Calculated properties

Task: estimate the r2SCAN+rVV10 result for Fm-3m LiCl(100) deposited on R-3m KPrO2(10-14), coincidence cell 2.
Answer: interface separation energy 0.430 J/m2, shortest nearest-neighbor distance across the interface 1.81 Å and interface dipole 0.960 eV